Simulation summary

crystal, symmetry, system, method, remark, result, measured
Zr4CuZn, I422, -, r2SCAN, -, Zr 4d projected DOS at the Fermi level (states/eV per Zr atom) 1.39; Cu 3d projected DOS at the Fermi level (states/eV per Cu atom) 0.18; Zn 3d projected DOS at the Fermi level (states/eV per Zn atom) 0.027, -
AgCuZnSiTe4, I-4, "point defect F(Te), growth conditions most conducive to defect formation", r2SCAN+rVV10 with HSE06 band edges, -, defect formation energy at mid-gap 2.06 eV, -
TiNiAuZn, F-43m, -, r2SCAN, -, spectral reflectance R(λ) at 450 nm 54 %; spectral reflectance R(λ) at 550 nm 49 %; spectral reflectance R(λ) at 633 nm 52 %; spectral reflectance R(λ) at 650 nm 51 %, -
zinc-blende Sn0.5Ge0.5, -, -, r2SCAN, -, bulk elastic modulus 54 GPa, -
Cs2RbAgBr5, Cmc21, -, r2SCAN+rVV10, -, DOS at E_F 0.25 per eV per atom, -
Ba4Hf3S10, I4/mmm, p-type conduction, HSE06 + SOC, -, S at carrier concentration 1e+18 cm⁻³ and T = 600 K 729 uV/K; S at carrier concentration 1e+19 cm⁻³ and T = 600 K 531 uV/K; S at carrier concentration 1e+20 cm⁻³ and T = 600 K 334 uV/K; S at carrier concentration 1e+21 cm⁻³ and T = 600 K 143 uV/K, -
Ge3Si3C4, Imm2, -, OFR2, -, density of states within about 0.2 eV of the Fermi energy 0.126 states/eV per atom, -
Ce6Si4S17, P-1, on the r2SCAN structure, HISS, -, calculated band-gap energy 4.0 eV, band gap 2.56 eV (triclinic)
Y4AuC2Bi, P-6m2, -, r2SCAN, "metallic, and in good metals electrons carry most of the heat", bulk/shear modulus ratio 1.92; v_l 4.42 km s⁻¹; transverse sound velocity 2.45 km s⁻¹; Debye velocity 2.73 km s⁻¹; T_Debye 291 K; lower limit of lattice thermal conductivity 0.67 W m-1 K-1, -
Cu2PtGa, P21/m, -, r2SCAN, -, DOS at E_F 0.25 per eV per atom, -
CaPd2Sn2, P4/nmm, -, r2SCAN, -, spectral width of the indefinite-permittivity range 0.00 eV; mean imaginary part of the interband dielectric function from 800 to 2500 nm 39, -
Cu4PtO5, P2/m, -, r2SCAN+U, -, cell volume per atom 11 Å3/atom, -
BaRu2Xe5F22, Fmmm, -, r2SCAN and HSE06, -, optical dielectric constant 2.39; ionic dielectric constant 3.48; real part of the refractive index 1.55; birefringence 0.120; optical reflectivity at photon energies below E_g 0.046; α_e 43.1 Å³ per formula unit, -
SrMg3In2, P6/mmm, -, r2SCAN+rVV10, -, weighted surface energy of the Wulff shape 0.758 J/m2; area fraction of the dominant facet family in the Wulff shape 44 %; flatness of the equilibrium crystal habit 1; Wulff shape elongation 1.09; Wadell sphericity of the Wulff polyhedron 0.96; E_form (5 nm NP) -0.090 eV/atom, -
SrRhP, P21/c, -, HSE06, -, calculated band-gap energy 0.0 eV, -
ZnGa3ON3, P1, holes, HSE06 + SOC, -, S at carrier concentration 1e+18 cm⁻³ and T = 600 K 719 uV/K; S at carrier concentration 1e+19 cm⁻³ and T = 600 K 521 uV/K; S at carrier concentration 1e+20 cm⁻³ and T = 600 K 327 uV/K; S at carrier concentration 1e+21 cm⁻³ and T = 600 K 155 uV/K, -
CaPd6Sb4, P-6m2, -, r2SCAN, -, ε′(633 nm) -5.5; imaginary part of the dielectric constant at a wavelength of 633 nm 12, -
Sr3Co2IrO9, C2, -, HSE06, -, maximum absolute local magnetic moment on Co (atomic-sphere integration) 2.91 Bohr magnetons; maximum absolute local magnetic moment on Ir (atomic-sphere integration) 1.25 Bohr magnetons; maximum absolute local magnetic moment on O (atomic-sphere integration) 0.23 Bohr magnetons, -
Na2C6O4Br2·4H2O, P-1, -, r2SCAN+rVV10, -, elastic stiffness constant C45 0.3 GPa; elastic stiffness constant C46 -1.6 GPa; elastic stiffness constant C56 -0.3 GPa, -
YSc2In, Immm, -, r2SCAN, -, DOS at E_F 0.92 per eV per atom, -
aluminum nitride (10-10)/pentavanadium trisilicide interface, -, -, r2SCAN, -, specific interface energy γ_i 3.03 J/m2, -
HgCd2Te2Se, Cmc21, -, r2SCAN+rVV10, -, E above hull 35 meV per atom; cohesive energy 2.29 eV/atom; density 6.46 g/cm3; formation energy per atom including spin-orbit coupling -0.433 eV/atom, -
HfPdSb, P-62m, -0.5% biaxial strain in the (0001) plane, PBEsol, -, "density of states within about 0.2 eV of the Fermi energy 0.752 states/eV per atom; strain energy 0.589 meV per atom; average in-plane normal stress (+ tensile, − compressive) -0.789 GPa", -
MnPtNi4, Cmmm, +0.75% uniaxial strain along [100], PBEsol, -, lowest q = 0 optical phonon frequency ν_opt (minus sign if imaginary) 142.1 cm^-1, -
glassy Hf0.7Lu0.3O0.74N0.74, -, -, r2SCAN+rVV10, a learned potential made the glass; this method failed its lab check; its conductivities tend to be low, κ_AF at 100 K 0.414 W m-1 K-1; κ_AF at 150 K 0.547 W m-1 K-1; κ_AF at 200 K 0.650 W m-1 K-1; κ_AF at 250 K 0.725 W m-1 K-1; κ_AF at 400 K 0.846 W m-1 K-1; κ_AF at 500 K 0.883 W m-1 K-1, -
ordered Hg0.5Cd0.5Se, R3m, -, r2SCAN+rVV10, -, L* 58; color coordinate a* 2; b* value -5; chroma C* 5, -
lithium peroxide (10-10) (P63/mmc)/Ba2ZrO4(001) (I4/mmm) junction, -, -, r2SCAN+rVV10, -, W_sep 0.74 J/m2; shortest interatomic distance across the interface 1.78 angstrom; interface dipole -0.52 eV, -
Cs2Pt3USe6, Fmmm, -, r2SCAN+rVV10, -, E above hull 0.0 meV per atom; cohesive energy 4.55 eV/atom; density 7.53 g/cm3; formation energy per atom including spin-orbit coupling -1.021 eV/atom, -
NdRhH6, R-3m, -, r2SCAN, -, cell volume per atom 9 Å3/atom, -
GeTe (germanium monotelluride), R-3m, -, r2SCAN+rVV10, -, onset of interband transitions 0.40 eV; absorptance averaged over the solar spectrum in the opaque limit 50 %; luminous transmittance T_lum for a 10 nm thin film 17 %; spectral width of the indefinite-permittivity range 0.00 eV; mean imaginary part of the interband dielectric function from 800 to 2500 nm 11, -
Dion–Jacobson RbLaNb2O7, Imma, -, r2SCAN shifted to the HSE06 gap, -, RI (long-wavelength limit) 2.02; optical dielectric constant 4.07; index of refraction n for 589 nm light 2.07; birefringence Δn at long wavelengths 0.034; Δn(589 nm) 0.025; V_d 29, -
Bi12GeO20, I23, on the r2SCAN structure, HSE06 with spin-orbit coupling, -, calculated minimum direct band gap 3.53 eV, -